DFT results

According to HSE06, K2CdNpO6 [Fm-3m] has a max abs(m) in O atomic spheres of 0.14 μ_B.
According to r²SCAN, PdMnHf$_4$ [P4/mmm] has a Fermi-level DOS including spin-orbit effects of 0.91 per eV per atom.